Co1 Fe4 Pd6 Pt7 (space group Amm2) by r²SCAN with spin-orbit coupling, self-consistent → magnetic anisotropy constant K (r²SCAN, self-consistent) 2.50 MJ/m³, magnetocrystalline anisotropy energy (MAE) per magnetic atom from self-consistent r²SCAN calculations 0.807 meV